r²SCAN+U run on trigonal CrHfSnO6 in No. 163 finished: nearest neighbours (Cr–O) = 1.92 Å, nearest neighbours (Hf–O) = 2.07 Å, nearest neighbours (Sn–O) = 2.09 Å
r²SCAN+U+rVV10 run on monoclinic FeSn2(BO3)2 in No. 12 finished: nearest neighbours (B–O) = 1.37 Å, nearest neighbours (Fe–O) = 2.06 Å, nearest neighbours (Sn–O) = 2.15 Å
DFT-r2SCAN run on HfRhSn in P-62m finished: nearest neighbours (Rh–Sn) = 2.67 Å, nearest neighbours (Hf–Rh) = 2.88 Å
DFT-r2SCAN run on tetragonal ErMn2Si2 in No. 139 finished: nearest neighbours (Mn–Si) = 2.38 Å, nearest neighbours (Er–Si) = 2.99 Å
DFT-r2SCAN run on monoclinic Pd2Au3Sn2 in No. 12 finished: nearest neighbours (Pd–Sn) = 2.70 Å, nearest neighbours (Au–Au) = 2.84 Å
r²SCAN+rVV10 run on C13H23BN2 in P21 finished: nearest neighbours (C–H) = 1.08 Å, nearest neighbours (H–B) = 1.24 Å, nearest neighbours (C–N) = 1.36 Å
DFT-r2SCAN run on tetragonal ScZrCoRu in No. 99 finished: nearest neighbours (Zr–Co) = 2.76 Å, nearest neighbours (Zr–Ru) = 2.77 Å, nearest neighbours (Sc–Co) = 2.79 Å
DFT-r2SCAN run on hexagonal Sr2CoGa3 in No. 194 finished: nearest neighbours (Co–Ga) = 2.62 Å, nearest neighbours (Sr–Ga) = 3.19 Å
DFT-r2SCAN run on tetragonal MgAu5Zn in No. 123 finished: nearest neighbours (Au–Zn) = 2.63 Å, nearest neighbours (Mg–Au) = 2.90 Å
r²SCAN+rVV10 run on rhombohedral MnTiTe3 in No. 148 finished: nearest neighbours (Ti–Te) = 2.75 Å, nearest neighbours (Mn–Te) = 2.79 Å
r²SCAN+rVV10 run on monoclinic K3LaAc2Te6 in No. 12 finished: nearest neighbours (La–Te) = 3.25 Å, nearest neighbours (Ac–Te) = 3.32 Å, nearest neighbours (K–Te) = 3.52 Å
DFT-r2SCAN run on tetragonal TiPd6Au in No. 123 finished: nearest neighbours (Pd–Pd) = 2.71 Å, nearest neighbours (Ti–Pd) = 2.73 Å, nearest neighbours (Pd–Au) = 2.80 Å
DFT-r2SCAN run on rhombohedral RbNa6SbO6 in No. 166 finished: nearest neighbours (Sb–O) = 2.05 Å, nearest neighbours (Na–O) = 2.25 Å, nearest neighbours (Rb–O) = 3.16 Å
r²SCAN+rVV10 run on Ca(SH)Br in P63mc finished: nearest neighbours (H–S) = 1.34 Å, nearest neighbours (Ca–S) = 2.78 Å, nearest neighbours (Ca–Br) = 2.98 Å
DFT-r2SCAN run on orthorhombic Y3NiSn2 in No. 62 finished: nearest neighbours (Ni–Sn) = 2.65 Å, nearest neighbours (Y–Ni) = 2.90 Å
r²SCAN+rVV10 run on Ta3TeI4Cl3 in P3m1 finished: nearest neighbours (Ta–Cl) = 2.43 Å, nearest neighbours (Ta–Te) = 2.70 Å, nearest neighbours (Ta–I) = 2.86 Å